Calculations on a-Si0.73Mg0.27O0.4N0.89 with r2SCAN with HSE06's shift (remark: a learned potential made the glass) yield a theoretical E_Tauc of 4.652 eV and a refractive index (633 nm) of 1.893.

Calculations on a-Hf0.5Al0.25La0.25O1.48N0.18 with r2SCAN with HSE06's shift (remark: a learned potential made the glass) yield a theoretical E_Tauc of 4.454 eV and a refractive index (633 nm) of 2.076.

With r2SCAN with HSE06's shift, we obtain for a-Y2O3-ZrO2-Al2O3-HfO2 (molar ratio 32.8:37.3:16.4:13.4) (remark: a learned potential made the glass) a theoretical E_Tauc of 5.449 eV and a refractive index (633 nm) of 1.991.

Calculations on a-SnO2-ZnO-In2O3 (36 mol% ZnO and 12.4 mol% In2O3, balance SnO2) with r2SCAN with HSE06's shift (remark: a learned potential made the glass) yield a theoretical E_Tauc of 2.13 eV and a refractive index (633 nm) of 2.098.